{"compound": "BaCa2(PO4)2", "space_group": "R-3, rhombohedral", "method": "r2SCAN", "mean Bader basin volume V_Bader of Ba [Å³]": 21.4, "mean Bader basin volume V_Bader of Ca [Å³]": 12.0, "mean Bader basin volume V_Bader of P [Å³]": 2.8, "mean Bader basin volume V_Bader of O [Å³]": 14.0}
{"compound": "BaYMn2O5", "space_group": "P4/nmm, tetragonal", "method": "r²SCAN+U", "mean Bader basin volume V_Bader of Ba [Å³]": 22.3, "mean Bader basin volume V_Bader of Y [Å³]": 12.1, "mean Bader basin volume V_Bader of Mn [Å³]": 9.4, "mean Bader basin volume V_Bader of O [Å³]": 12.9}
{"compound": "MgCoCu", "space_group": "Imma, orthorhombic", "method": "r2SCAN", "mean Bader basin volume V_Bader of Mg [Å³]": 5.9, "mean Bader basin volume V_Bader of Co [Å³]": 17.8, "mean Bader basin volume V_Bader of Cu [Å³]": 17.5}
{"compound": "La5RuAg2", "space_group": "Pbam", "method": "r2SCAN", "mean Bader basin volume V_Bader of La [Å³]": 27.3, "mean Bader basin volume V_Bader of Ru [Å³]": 33.2, "mean Bader basin volume V_Bader of Ag [Å³]": 34.6}
{"compound": "Y2CrCoSi2C", "space_group": "Cm", "method": "r2SCAN", "mean Bader basin volume V_Bader of Y [Å³]": 14.7, "mean Bader basin volume V_Bader of Cr [Å³]": 12.2, "mean Bader basin volume V_Bader of Co [Å³]": 14.2, "mean Bader basin volume V_Bader of Si [Å³]": 20.6, "mean Bader basin volume V_Bader of C [Å³]": 13.8}
{"compound": "Y2AsO", "space_group": "R-3m, rhombohedral", "method": "r2SCAN", "mean Bader basin volume V_Bader of Y [Å³]": 15.1, "mean Bader basin volume V_Bader of As [Å³]": 29.7, "mean Bader basin volume V_Bader of O [Å³]": 15.6}
{"compound": "ThNiPH", "space_group": "P4/nmm, tetragonal", "method": "r2SCAN", "mean Bader basin volume V_Bader of Th [Å³]": 20.3, "mean Bader basin volume V_Bader of Ni [Å³]": 11.3, "mean Bader basin volume V_Bader of P [Å³]": 18.7, "mean Bader basin volume V_Bader of H [Å³]": 7.4}
{"compound": "BaYGa", "space_group": "P4/nmm", "method": "r2SCAN", "mean Bader basin volume V_Bader of Ba [Å³]": 34.7, "mean Bader basin volume V_Bader of Y [Å³]": 20.5, "mean Bader basin volume V_Bader of Ga [Å³]": 49.0}
{"compound": "C15H14N2O3", "space_group": "Cc", "method": "r²SCAN+rVV10", "mean Bader basin volume V_Bader of C [Å³]": 9.5, "mean Bader basin volume V_Bader of H [Å³]": 6.2, "mean Bader basin volume V_Bader of O [Å³]": 16.2, "mean Bader basin volume V_Bader of N [Å³]": 14.4}
{"compound": "LiMgGaF6", "space_group": "P42nm", "method": "r2SCAN", "mean Bader basin volume V_Bader of Li [Å³]": 2.9, "mean Bader basin volume V_Bader of Mg [Å³]": 4.5, "mean Bader basin volume V_Bader of Ga [Å³]": 6.5, "mean Bader basin volume V_Bader of F [Å³]": 13.4}
{"compound": "Sr2Pd4GeP3", "space_group": "P-4m2, tetragonal", "method": "r2SCAN", "mean Bader basin volume V_Bader of Sr [Å³]": 17.3, "mean Bader basin volume V_Bader of Pd [Å³]": 18.9, "mean Bader basin volume V_Bader of Ge [Å³]": 17.2, "mean Bader basin volume V_Bader of P [Å³]": 19.0}
{"compound": "Cs2WS4", "space_group": "P2_1/m, monoclinic", "method": "r²SCAN+rVV10", "mean Bader basin volume V_Bader of Cs [Å³]": 37.7, "mean Bader basin volume V_Bader of W [Å³]": 15.2, "mean Bader basin volume V_Bader of S [Å³]": 35.6}
{"compound": "Mg5Ag2In", "space_group": "I4/mcm", "method": "r2SCAN", "mean Bader basin volume V_Bader of Mg [Å³]": 8.6, "mean Bader basin volume V_Bader of Ag [Å³]": 37.2, "mean Bader basin volume V_Bader of In [Å³]": 50.6}
{"compound": "Ba8CaAu4", "space_group": "C2/m, monoclinic", "method": "r2SCAN", "mean Bader basin volume V_Bader of Ba [Å³]": 42.5, "mean Bader basin volume V_Bader of Ca [Å³]": 96.0, "mean Bader basin volume V_Bader of Au [Å³]": 50.6}
{"compound": "NbFe6P4", "space_group": "P-6m2, hexagonal", "method": "r2SCAN", "mean Bader basin volume V_Bader of Nb [Å³]": 13.4, "mean Bader basin volume V_Bader of Fe [Å³]": 9.8, "mean Bader basin volume V_Bader of P [Å³]": 14.2}
{"compound": "CaMgGa4", "space_group": "P-6m2, hexagonal", "method": "r2SCAN", "mean Bader basin volume V_Bader of Ca [Å³]": 13.6, "mean Bader basin volume V_Bader of Mg [Å³]": 6.9, "mean Bader basin volume V_Bader of Ga [Å³]": 24.2}
{"compound": "BaCo4Sn12", "space_group": "Im-3", "method": "r2SCAN", "mean Bader basin volume V_Bader of Ba [Å³]": 25.8, "mean Bader basin volume V_Bader of Co [Å³]": 15.6, "mean Bader basin volume V_Bader of Sn [Å³]": 26.0}
{"compound": "Sc4MgIn3", "space_group": "Pmma, orthorhombic", "method": "r2SCAN", "mean Bader basin volume V_Bader of Sc [Å³]": 14.6, "mean Bader basin volume V_Bader of Mg [Å³]": 15.1, "mean Bader basin volume V_Bader of In [Å³]": 35.1}
{"compound": "Ba3Cu2Zn2P4", "space_group": "P-3m1, trigonal", "method": "r2SCAN", "mean Bader basin volume V_Bader of Ba [Å³]": 25.9, "mean Bader basin volume V_Bader of Cu [Å³]": 17.0, "mean Bader basin volume V_Bader of Zn [Å³]": 15.1, "mean Bader basin volume V_Bader of P [Å³]": 27.2}
{"compound": "Fe6Al5", "space_group": "C2/m, monoclinic", "method": "r2SCAN", "mean Bader basin volume V_Bader of Fe [Å³]": 16.2, "mean Bader basin volume V_Bader of Al [Å³]": 9.3}
{"compound": "C6H13NO2", "space_group": "P1, triclinic", "method": "r²SCAN+rVV10", "mean Bader basin volume V_Bader of C [Å³]": 7.6, "mean Bader basin volume V_Bader of H [Å³]": 5.8, "mean Bader basin volume V_Bader of O [Å³]": 15.7, "mean Bader basin volume V_Bader of N [Å³]": 12.0}
{"compound": "LiSn(CO3)(PO4)", "space_group": "P2_1/m, monoclinic", "method": "r2SCAN", "mean Bader basin volume V_Bader of Li [Å³]": 3.6, "mean Bader basin volume V_Bader of Sn [Å³]": 10.0, "mean Bader basin volume V_Bader of C [Å³]": 3.4, "mean Bader basin volume V_Bader of P [Å³]": 2.7, "mean Bader basin volume V_Bader of O [Å³]": 16.8}
{"compound": "MnGeAsO", "space_group": "P4/nmm, tetragonal", "method": "r²SCAN+rVV10", "mean Bader basin volume V_Bader of Mn [Å³]": 12.3, "mean Bader basin volume V_Bader of Ge [Å³]": 16.0, "mean Bader basin volume V_Bader of As [Å³]": 25.5, "mean Bader basin volume V_Bader of O [Å³]": 12.2}
{"compound": "Ba2BN2Cl", "space_group": "I4_132, cubic", "method": "r2SCAN", "mean Bader basin volume V_Bader of Ba [Å³]": 26.5, "mean Bader basin volume V_Bader of B [Å³]": 3.3, "mean Bader basin volume V_Bader of N [Å³]": 20.9, "mean Bader basin volume V_Bader of Cl [Å³]": 35.3}
{"compound": "CsBiZnSe3", "space_group": "P21/m", "method": "r²SCAN+rVV10", "mean Bader basin volume V_Bader of Cs [Å³]": 37.6, "mean Bader basin volume V_Bader of Bi [Å³]": 23.5, "mean Bader basin volume V_Bader of Zn [Å³]": 14.3, "mean Bader basin volume V_Bader of Se [Å³]": 36.4}
{"compound": "CoH4C6O3", "space_group": "P-1, triclinic", "method": "r²SCAN+rVV10", "mean Bader basin volume V_Bader of Co [Å³]": 10.4, "mean Bader basin volume V_Bader of H [Å³]": 6.3, "mean Bader basin volume V_Bader of C [Å³]": 10.6, "mean Bader basin volume V_Bader of O [Å³]": 19.9}
{"compound": "C14H11FN2O3", "space_group": "Cc, monoclinic", "method": "r²SCAN+rVV10", "mean Bader basin volume V_Bader of C [Å³]": 9.3, "mean Bader basin volume V_Bader of H [Å³]": 5.7, "mean Bader basin volume V_Bader of O [Å³]": 16.0, "mean Bader basin volume V_Bader of N [Å³]": 14.0, "mean Bader basin volume V_Bader of F [Å³]": 15.0}
{"compound": "C26H32F2S2", "space_group": "P-1, triclinic", "method": "r²SCAN+rVV10", "mean Bader basin volume V_Bader of C [Å³]": 9.2, "mean Bader basin volume V_Bader of H [Å³]": 6.9, "mean Bader basin volume V_Bader of S [Å³]": 25.0, "mean Bader basin volume V_Bader of F [Å³]": 15.7}
{"compound": "KHgCdCl5", "space_group": "C2/c", "method": "r²SCAN+rVV10", "mean Bader basin volume V_Bader of K [Å³]": 22.1, "mean Bader basin volume V_Bader of Hg [Å³]": 24.9, "mean Bader basin volume V_Bader of Cd [Å³]": 16.1, "mean Bader basin volume V_Bader of Cl [Å³]": 32.1}
{"compound": "ScCo6As4", "space_group": "P-6m2, hexagonal", "method": "r2SCAN", "mean Bader basin volume V_Bader of Sc [Å³]": 10.6, "mean Bader basin volume V_Bader of Co [Å³]": 11.2, "mean Bader basin volume V_Bader of As [Å³]": 16.1}
{"compound": "LaRh2P", "space_group": "Cmcm, orthorhombic", "method": "r2SCAN", "mean Bader basin volume V_Bader of La [Å³]": 20.0, "mean Bader basin volume V_Bader of Rh [Å³]": 19.0, "mean Bader basin volume V_Bader of P [Å³]": 15.2}
{"compound": "AuRuF6", "space_group": "C2/m, monoclinic", "method": "r²SCAN+rVV10", "mean Bader basin volume V_Bader of Au [Å³]": 20.8, "mean Bader basin volume V_Bader of Ru [Å³]": 9.5, "mean Bader basin volume V_Bader of F [Å³]": 12.9}